{"formula": "orthorhombic Lu2MgSiC", "sg": "Cmcm, no. 63", "xc": "DFT-r2SCAN", "total spin moment [μB per formula unit]": 0.00}
{"formula": "orthorhombic Nb3B8", "sg": "Fmmm, no. 69", "xc": "DFT-PBE", "total spin moment [μB per formula unit]": 0.00}
{"formula": "cubic Sc2IrCo", "sg": "Fm-3m, no. 225", "xc": "v2-sregTM", "total spin moment [μB per formula unit]": 0.43}
{"formula": "hexagonal Pa5SnSb3", "sg": "P6_3/mcm, no. 193", "xc": "r2SCAN+rVV10", "total spin moment [μB per formula unit]": 0.00}
{"formula": "tetragonal Ge5Te4Se", "sg": "I4/mmm, no. 139", "xc": "r2SCAN+rVV10", "total spin moment [μB per formula unit]": 0.00}
{"formula": "tetragonal Hf3RhCo2", "sg": "P4/mmm, no. 123", "xc": "DFT-HSE06", "total spin moment [μB per formula unit]": 2.79}
{"formula": "Dy2O3", "sg": "Ia-3", "xc": "DFT-r2SCAN", "remark": "4f moments left out", "total spin moment [μB per formula unit]": 0.00}
{"formula": "Ni4TiGeO8", "sg": "F-43m", "xc": "DFT-r2SCAN", "total spin moment [μB per formula unit]": 0.00}
{"formula": "cubic WMnFeZn", "sg": "F-43m, no. 216", "xc": "PBEsol+SOC", "remark": "another spin order may be lower", "total spin moment [μB per formula unit]": 0.85}
{"formula": "cubic Ca3BiI3", "sg": "Pm-3m, no. 221", "xc": "r2SCAN+rVV10", "total spin moment [μB per formula unit]": 0.00}
{"formula": "K3Cr2P3S12", "sg": "P21/c", "xc": "vdW-DF2", "remark": "in its own antiferromagnetic order", "total spin moment [μB per formula unit]": 0.00}
{"formula": "triclinic Na7NbSiSe8", "sg": "P1, no. 1", "xc": "DFT-r2SCAN", "total spin moment [μB per formula unit]": 0.00}